Computed values

HfTa2CN2 in I4mm by optB88-vdW → density of states within about 0.2 eV of the Fermi level 0.285 states/eV per atom
tetragonal Bi2CoZr4 in I4/mcm, #140 by r²SCAN → interband ε2 (3 eV) 14, interband ε2 (5 eV) 12
tetragonal SnNbHf in P4/nmm, #129 by r²SCAN → mean interband ε2 from 800 to 2500 nm 33
tetragonal Ga2In5As7 in I-4m2, #119 by PET-OMAD-S (machine-learned potential) → lowest optical phonon at the zone centre (negative if imaginary) 34.69 cm⁻¹
hexagonal Ni6LaSi4 in P-6m2, #187 by r²SCAN → reflectance (450 nm) 41 %, reflectance (550 nm) 49 %, reflectance (633 nm) 53 %, reflectance (650 nm) 52 %
A15 Mo3Ge in Pm-3n, Cu substituting for Ge, 1 in 8 by LDA → density of states within about 0.4 eV of the Fermi level 0.493 states/eV per atom
monoclinic SnCo in C2/m, #12 by r²SCAN → net moment 0.00 μB/atom
cubic AlCoMnNb in F-43m, #216 by r²SCAN → theoretical least direct gap slope with log volume 0.64 eV, hydrostatic bulk modulus 217 GPa
orthorhombic URhCsSe3 in Cmcm, #63 by r2SCAN+rVV10 → states at Fermi level with spin-orbit coupling 0.37 per eV per atom
monoclinic PdRhB in C2/m, #12 by r²SCAN → resistivity times mean free path along worst axis 12.6 ×10⁻¹⁶ Ω m²
orthorhombic calcium gallium sulfide in Cccm, #66 by HSE06 → theoretical band gap 3.75 eV; vs lab value: CaGa2S4 (orthorhombic, Fddd): band gap = 4.2 eV
Sc3In3GaN7 in R3m by r²SCAN → mean electron mass 0.48 m_e
orthorhombic Ga5Ag5Sr2 in Pmmm, #47 by PBEsol with the coupling to phonons → Sommerfeld coefficient γ 16.74 mJ/(mol K²)
hexagonal AuPdSr2Sb2 in P-6m2, #187 by r2SCAN+rVV10 → width of hyperbolic range 0.31 eV, mean interband ε2 from 800 to 2500 nm 10
SrSeO4 in P21/c by r2SCAN with HSE06 band edges (remark: only lower bounds) → p type limit above valence band 1.80 eV
orthorhombic In5Ca6 in Immm, #71 by r²SCAN → permittivity at 633 nm (ε1) -4.4, permittivity at 633 nm (ε2) 9.5
Cs3Sn2Br5Cl2 in I4/mmm by r2SCAN+rVV10 → volume 39.6 Å³/atom
trigonal calcium carbonate in P321, #150, electrons in the conduction band by HSE06 with spin–orbit coupling → Seebeck coefficient at 300 K (doping 1e+18 per cm³) -556 μV/K, Seebeck coefficient at 300 K (doping 1e+19 per cm³) -359 μV/K, Seebeck coefficient at 300 K (doping 1e+20 per cm³) -176 μV/K, Seebeck coefficient at 300 K (doping 1e+21 per cm³) -68 μV/K
triclinic AgLiH2F8 in P-1, #2 by r2SCAN+rVV10 → electron mass (at 2° from c) 4.0 m_e, electron mass (at 8° from b) 14 m_e, electron mass (at 8° from the normal to the bc plane) 16 m_e
monoclinic Au2AgPt in Cm, #8 by r²SCAN → states at the Fermi level 0.34 per eV per atom
interface between Y2Zr2O7 and Ge by dielectric-dependent PBE0 (remark: a learned potential made the glass; this method failed its lab check) → theoretical insulator gap 5.727 eV
C24H18Cl2N4O2 in P-1 by r2SCAN+rVV10 → hole mass (at 12° from the normal to the ac plane) 0.66 m_e, hole mass (at 10° from a) 2.9 m_e, hole mass (at 2° from the normal to the ab plane) 29 m_e
rhombohedral ZnCs4Sb2 in R-3m, #166 by r2SCAN+rVV10 shifted to the HSE06 gap → refractive index at 589 nm (across c) 2.62, refractive index at 589 nm (along c) 3.50
cubic ZnPtHfMg in F-43m, #216 by r²SCAN → nearest neighbours (Hf–Pt) 2.80 Å, nearest neighbours (Mg–Pt) 2.80 Å, nearest neighbours (Mg–Zn) 2.80 Å
tetragonal ScCdNaF6 in P4_2nm, #102 by HSE06 → theoretical least direct gap 7.62 eV, theoretical band gap with spin-orbit coupling 7.50 eV
LaPdGe2Si in I4mm, (100) surface, 6.7 Å film by r²SCAN → surface energy 0.93 J/m2
tetragonal ScCuOS in P4/nmm, #129 by r²SCAN → mean electron mass 1.40 m_e
orthorhombic GaKSb in Pmmn, #59 by r2SCAN+rVV10 → unscreened plasma energy of free electrons 4.38 eV, least unscreened plasma energy over polarisations 0.60 eV, lowest plasmon 1.38 eV, interband onset 0.70 eV, width of clear window above plasmon 0.00 eV, sunlight absorbed by an opaque piece 55 %
Zn(0001)/Ca2ZnN2(001) junction by r2SCAN+rVV10 → shortest distance across 2.01 Å, interface dipole 2.61 eV
B2S2O9 in C2, sheet, 1 layer by PET-MAD-S 1.6+D3(BJ) (machine-learned potential) → cleavage energy 0.24 J/m2
monoclinic SnBa2SbAs in P2_1/m, #11 by r2SCAN+rVV10 shifted to the HSE06 gap → refractive index at 589 nm (at 47° from a) 3.63, refractive index at 589 nm (along b) 3.90, refractive index at 589 nm (at 30° from c) 4.00
monoclinic Zn3PtCa3 in C2/m, #12 by r²SCAN → shear modulus 16.4 GPa, Young's modulus 43.9 GPa, Poisson ratio 0.33, density 5.16 g/cm³, hydrostatic bulk modulus 43.6 GPa, universal anisotropy index 1.6